Simulation summary

Q: What does DFT-PBEsol give for C1 Si1 (space group Ama2)?
A: The unit cell volume (16 atoms) is 177.4 Å³.

Task: estimate the MACE-MPA-0+D3(BJ) (machine-learned potential) result for Hf1 Pt1 S1 Se3 (space group Pm).
Answer: unit-cell volume (Z = 1) 130.2 Å³

Task: estimate the MACE-MPA-0 (machine-learned potential) result for CrNbN2 (space group P-6m2).
Answer: volume of the conventional unit cell (4 atoms) 39.39 Å³

Q: What does DFT-r2SCAN give for NiPd2Zn5 (space group I4/mmm)?
A: The unit-cell volume is 213.1 Å³ and the number of atoms in the cell is 16.

Task: estimate the DFT-PBE result for the Rh-Pd compound RhPd2 (space group C2/m).
Answer: conventional cell volume 178.4 Å³ and number of formula units Z 4

Task: estimate the DFT-r2SCAN result for cubic SrSnO3 (space group Pm-3m).
Answer: volume of the unit cell (Z = 1) 67.26 Å³

Q: What does r²SCAN+U+rVV10 give for Ra3Cr2WO9 (space group R-3m)?
A: The volume of the unit cell (hexagonal axes, 45 atoms) is 645.3 Å³.

Task: estimate the DFT-r2SCAN result for As1 Ta1 Te1 (space group Immm).
Answer: unit cell volume (12 atoms) 254.4 Å³